Computed values

When ordered Ta2Se0.25S0.75 in I4mm (at 12 GPa) is calculated with LDA (VWN), the electronic DOS in a window of about ±0.4 eV centered on the Fermi energy is 0.492 states/eV per atom.

When Zr5Se6Te4 in P-3m1 is calculated with EV93, the electronic DOS in a window of about ±0.4 eV centered on the Fermi energy is 0.258 states/eV per atom.